PBEsol gives a (101̄0) slab of hexagonal Y₃Rh₂Au₃ (space group P6̄2m) (6.2-Å-thick slab) a surface energy σ of 1.66 J/m2. HSE06 gives BiPTe (space group Pnma) (remark: doubtful: it includes the strain energy of another functional's geometry) a formation energy of 0.09 eV per atom. r²SCAN+rVV10 gives NaTlSr2Br6 (space group R3) a valence-band separation Ev1 − Ev2 of 0.67 eV. r²SCAN gives orthorhombic ZnSc₄Se₃ (space group Cmmm) a single-crystal elastic constant C44 of 30.0 GPa, a single-crystal elastic constant C55 of 78.4 GPa and a single-crystal elastic constant C66 of 35.9 GPa. r²SCAN predicts that hexagonal AlP₂ (space group P6/mmm) has a mean atomic volume of 15.6 Å3/atom. r²SCAN + SOC predicts that electron transport in monoclinic Li₂Nb₄O₁₁ (space group C2/c) has a maximum power factor divided by relaxation time at 300 K of 15 ×10¹⁰ W/(m K² s) and a maximum power factor divided by relaxation time at 600 K of 20 ×10¹⁰ W/(m K² s). PBEsol predicts that CdHg2In3Sb3S3 (space group Cm) has a GH of 16.82 GPa, a polycrystalline Young's modulus (Hill) of 44.88 GPa, a highest Γ-point phonon frequency of the simulation cell of 282.1 1/cm, a mixing energy relative to CdInSbS and HgInSbS in the R3m structure of -0.899 meV per atom, an isotropic Poisson ratio (VRH) of 0.334 and a longitudinal sound velocity vl (polycrystalline) of 3.337 km s⁻¹. r²SCAN+DMFT at 600 K with a fixed double counting, paramagnetic gives tetragonal Mn₅B₃ (space group I4/mcm) a paramagnetic DMFT band gap of 0.0 eV, a largest unscreened (instantaneous) local moment along one axis within DMFT of 2.13 μB and a largest PM-state long-lived site magnetic moment along one axis calculated with DMFT of 0.90 μB.